{"compound": "InIrO4", "space_group": "P2/c", "system": "double counting: following, bands: r2scan, kelvin: 600", "method": "r2SCAN+DMFT at 600 K, paramagnetic, with an assumed rate for phonons", "DMFT resistivity at 600 K [μΩ-cm]": 184}